DFT results

Hg2Zn3SSe4 in R3m was studied in Stillinger-Weber (force field), where its cell volume (hexagonal axes) equals 727.7 Å³, its number of formula units Z equals 3 and its volume per atom equals 24.26 Å³.
1T-hafnium(IV) sulfide was studied in LDA, where its cell volume (3 atoms) equals 60.87 Å³.
Within r2SCAN, CaAl2Ge2 in P-3m1 is found to have a cell volume (5 atoms) of 107.7 Å³.
Within r2SCAN+rVV10, Sb14B19N19Te14S7 in P3 is found to have a cell volume (73 atoms) of 1443 Å³.
CsNaZnBr4 in P21/m was studied in r2SCAN+rVV10, where its cell volume (Z = 2) equals 453.3 Å³.
Within HSE06, ordered Ga0.2Al0.8P in I-4m2 is found to have a cell volume (20 atoms) of 408.9 Å³.
V6CN in P42nm was studied in r2SCAN, where its cell volume (Z = 2) equals 185.0 Å³.
CdHgW2O8 in P2 was studied in PET-OMAD-S (machine-learned potential), where its cell volume equals 153.2 Å³ and its number of formula units Z equals 1.
Within r2SCAN+rVV10, LaY2IrI3 in P21/m is found to have a cell volume (14 atoms) of 462.4 Å³.
Within AM05, Ca2Ag3Au in R-3m is found to have a cell volume (hexagonal axes, Z = 3) of 381.2 Å³ and a volume per atom of 21.18 Å³.
SrSc2S3 in P-3m1 was studied in r2SCAN, where its cell volume equals 122.2 Å³ and its number of formula units Z equals 1.
In7N2P4As in R3m was studied in r2SCAN+D4, where its cell volume (hexagonal axes, 42 atoms) equals 958.5 Å³.
Zr4Co3RuSi4 in P-1 was studied in SevenNet-l3i5 (machine-learned potential), where its cell volume (12 atoms) equals 183.5 Å³.
Within PBEsol, ordered Cs0.5Rb0.5BiF4 in C2 is found to have a cell volume (24 atoms) of 452.6 Å³ and a volume per atom of 18.86 Å³.
PBiO5 in C2/c was studied in PBEsol, where its cell volume equals 387.9 Å³ and its number of atoms in the cell equals 28.
Within r2SCAN, BaSn(AsO4)2 in P-3 is found to have a cell volume of 176.8 Å³, a number of formula units Z of 1 and a volume per atom of 14.73 Å³.
Within SevenNet-0 (machine-learned potential), LiAlSi2O6 in C2/c is found to have a cell volume of 402.3 Å³ and a number of atoms in the cell of 40.
Within r2SCAN, PtCu4Al2 in R-3m is found to have a cell volume (hexagonal axes, 21 atoms) of 268.2 Å³ and a volume per atom of 12.77 Å³.
Within r2SCAN+rVV10, Rb3VCl5 in Cmcm is found to have a cell volume (36 atoms) of 1072 Å³.
Within PBE, silicon hexaboride in R-3m is found to have a cell volume (hexagonal axes, 42 atoms) of 390.6 Å³ and a volume per atom of 9.300 Å³.
Within r2SCAN+rVV10, Ti5Fe2Ru8Sn2Si3 in Cm is found to have a cell volume of 544.8 Å³ and a number of formula units Z of 2.
YRhSi in P4/nmm was studied in r2SCAN, where its cell volume equals 112.8 Å³, its number of atoms in the cell equals 6 and its volume per atom equals 18.80 Å³.
K3Ge2I7 in I4/mmm was studied in r2SCAN+rVV10, where its cell volume equals 982.1 Å³, its number of atoms in the cell equals 24 and its volume per atom equals 40.92 Å³.
Within MACE-MPA-0+D3(BJ) (machine-learned potential), La2SeO5 in Aem2 is found to have a cell volume (64 atoms) of 1058 Å³ and a volume per atom of 16.53 Å³.
Within PET-MAD-S 1.6 (machine-learned potential), Cu2NF in P-4m2 is found to have a cell volume (Z = 1) of 45.89 Å³.
Ba2NiAg3Si2 in P3m1 was studied in PBEsol, where its cell volume (Z = 1) equals 184.4 Å³.
LaCo2SiN in Cmcm was studied in PBEsol, where its cell volume equals 270.5 Å³, its number of atoms in the cell equals 20 and its volume per atom equals 13.53 Å³.
TaFePtPd in I-4m2 was studied in PET-OMat-S (machine-learned potential), where its cell volume (8 atoms) equals 119.5 Å³ and its volume per atom equals 14.94 Å³.
ordered In0.6Al0.4As in Imm2 was studied in r2SCAN+D3(BJ), where its cell volume (20 atoms) equals 513.5 Å³.
Within r2SCAN+rVV10, K2TiBr2Cl4 in I4/mmm is found to have a cell volume of 484.7 Å³ and a number of formula units Z of 2.
Within r2SCAN+rVV10, diarsenic trisulfide in C2 is found to have a cell volume (20 atoms) of 481.0 Å³.
wurtzite SiGe in P63mc was studied in PBE, where its cell volume (4 atoms) equals 87.56 Å³.